DFT-PBEsol gives SnHgAg<sub>2</sub>Te<sub>4</sub> in Pmm2, no. 25 a unit cell volume of 263.8 Å³, a number of atoms in the cell of 8 and a volume per atom of 32.98 Å³.
DFT-PBEsol gives Zn<sub>5</sub>CdMgO<sub>7</sub> in R3m, no. 160 a unit cell volume (hexagonal axes) of 521.2 Å³ and a number of formula units Z of 3.
r²SCAN+rVV10 predicts that L12 Ni<sub>3</sub>Ge in Pm-3m, no. 221 has a unit cell volume (Z = 1) of 43.66 Å³.
MACE-MPA-0 (machine-learned potential) predicts that Rh<sub>2</sub>CoNb<sub>3</sub> in C2/m, no. 12 has a unit cell volume of 371.8 Å³, a number of formula units Z of 4 and a volume per atom of 15.49 Å³.
DFT-r2SCAN predicts that Co<sub>2</sub>La<sub>4</sub>Si<sub>3</sub>Ge in Cm, no. 8 has a unit cell volume of 450.3 Å³ and a number of formula units Z of 2.
DFT-PBEsol gives CaNaCl<sub>3</sub> in Cmcm, no. 63 a unit cell volume (20 atoms) of 527.4 Å³ and a volume per atom of 26.37 Å³.
PET-OMat-S (machine-learned potential) gives C14 TaCo2 in P63/mmc a unit cell volume (Z = 4) of 151.7 Å³.
MACE-MPA-0 (machine-learned potential) predicts that Al<sub>3</sub>ScCd<sub>2</sub>O<sub>8</sub> in R-3m, no. 166 has a unit cell volume (hexagonal axes) of 478.0 Å³, a number of formula units Z of 3 and a volume per atom of 11.38 Å³.
DFT-r2SCAN predicts that RuBaO<sub>3</sub> in P6<sub>3</sub>/mmc, no. 194 has a unit cell volume (Z = 2) of 145.0 Å³ and a volume per atom of 14.50 Å³.
MACE-MPA-0 (machine-learned potential) predicts that Co<sub>2</sub>ZnGe in Fm-3m, no. 225 has a unit cell volume (16 atoms) of 189.9 Å³.
r²SCAN+rVV10 predicts that InNi<sub>4</sub>Zr in F-43m, no. 216 has a unit cell volume (24 atoms) of 320.7 Å³.
r²SCAN+rVV10 predicts that Si<sub>2</sub>Br in R-3m, no. 166 has a unit cell volume (hexagonal axes) of 439.8 Å³, a number of atoms in the cell of 18 and a volume per atom of 24.44 Å³.
HSE06+D3 predicts that C3BrN in P21/m has a unit cell volume (10 atoms) of 204.0 Å³.
r²SCAN+rVV10 gives NaGaI2 in P4/mmm a unit cell volume of 134.6 Å³ and a number of formula units Z of 1.
DFT-r2SCAN predicts that RhGdTe in F-43m, no. 216 has a unit cell volume of 280.2 Å³ and a number of atoms in the cell of 12.
DFT-PBEsol gives monoclinic wolframite-type WCuO<sub>4</sub> in P2/c, no. 13 (remark: not the ground state) a unit cell volume of 128.3 Å³, a number of atoms in the cell of 12 and a volume per atom of 10.69 Å³.
GFN1-xTB (tight binding) predicts that NbS in F-43m, no. 216 has a unit cell volume of 179.2 Å³ and a number of formula units Z of 4.
DFT-PBEsol gives γ-WAg<sub>2</sub>O<sub>4</sub> in Fd-3m, no. 227 a unit cell volume (Z = 8) of 797.4 Å³.
MACE-MPA-0 (machine-learned potential) predicts that ZnHg<sub>2</sub>CdS<sub>4</sub> in Cm, no. 8 has a unit cell volume of 400.1 Å³ and a number of formula units Z of 2.
r²SCAN+rVV10 gives Cd<sub>2</sub>HgLa<sub>3</sub>Cs<sub>3</sub>Se<sub>9</sub> in Cmcm, no. 63 a unit cell volume (72 atoms) of 2406 Å³.
DFT-PBE gives InNb2AsS4 in P-3m1 a unit cell volume of 162.7 Å³ and a number of formula units Z of 1.
PET-OMAD-S (machine-learned potential) gives Cd<sub>2</sub>AgCu<sub>3</sub>Si<sub>2</sub>S<sub>8</sub> in C2, no. 5 a unit cell volume (Z = 2) of 617.8 Å³.
HSE06+D3 predicts that TaLuO<sub>4</sub> in I4<sub>1</sub>/a, no. 88 has a unit cell volume of 277.9 Å³ and a number of atoms in the cell of 24.
DFT-HSE06 predicts that NiO in P63/mmc has a unit cell volume (4 atoms) of 36.72 Å³.